First-principles data

CaAg2GaS4 (I-42m) by r²SCAN (remark: metallic, and in good metals electrons carry most of the heat) => B/G 2.91, longitudinal wave speed c<sub>L</sub> 4.39 km/s, shear sound velocity 2.13 km/s, mean acoustic wave velocity 2.40 km/s, Debye characteristic temperature 259 K, glass limit of κ<sub>lat</sub> 0.64 W/mK
Ga<sub>2</sub>MoO<sub>6</sub> (P4<sub>2</sub>/mnm) by r²SCAN => B/G 2.12, longitudinal wave speed c<sub>L</sub> 7.78 km/s, shear sound velocity 4.18 km/s, mean acoustic wave velocity 4.67 km/s, Debye characteristic temperature 639 K, glass limit of κ<sub>lat</sub> 1.9 W/mK
LaPtGeSi (Cmcm) by r²SCAN (remark: metallic, and in good metals electrons carry most of the heat) => B/G 2.01, longitudinal wave speed c<sub>L</sub> 4.63 km/s, shear sound velocity 2.53 km/s, mean acoustic wave velocity 2.82 km/s, Debye characteristic temperature 308 K, glass limit of κ<sub>lat</sub> 0.72 W/mK
double perovskite Sr<sub>2</sub>AlSbO<sub>6</sub> by r²SCAN => B/G 1.50, longitudinal wave speed c<sub>L</sub> 7.50 km/s, shear sound velocity 4.46 km/s, mean acoustic wave velocity 4.93 km/s, Debye characteristic temperature 646 K, glass limit of κ<sub>lat</sub> 1.8 W/mK
LaCu<sub>2</sub>Zn<sub>5</sub> (Immm) by r²SCAN (remark: metallic, and in good metals electrons carry most of the heat) => B/G 3.14, longitudinal wave speed c<sub>L</sub> 4.09 km/s, shear sound velocity 1.93 km/s, mean acoustic wave velocity 2.17 km/s, Debye characteristic temperature 253 K, glass limit of κ<sub>lat</sub> 0.67 W/mK
Zn<sub>2</sub>V<sub>3</sub>O<sub>8</sub> (R-3m) by r²SCAN+U => B/G 2.90, longitudinal wave speed c<sub>L</sub> 6.98 km/s, shear sound velocity 3.39 km/s, mean acoustic wave velocity 3.81 km/s, Debye characteristic temperature 513 K, glass limit of κ<sub>lat</sub> 1.6 W/mK
C12H12Cl3N2Sb (P-1) by r²SCAN+rVV10 => B/G 2.83, longitudinal wave speed c<sub>L</sub> 3.55 km/s, shear sound velocity 1.74 km/s, mean acoustic wave velocity 1.96 km/s, Debye characteristic temperature 256 K, glass limit of κ<sub>lat</sub> 0.76 W/mK
La<sub>8</sub>MgAg<sub>2</sub> (C2/m) by r²SCAN (remark: metallic, and in good metals electrons carry most of the heat) => B/G 2.23, longitudinal wave speed c<sub>L</sub> 2.96 km/s, shear sound velocity 1.57 km/s, mean acoustic wave velocity 1.75 km/s, Debye characteristic temperature 163 K, glass limit of κ<sub>lat</sub> 0.33 W/mK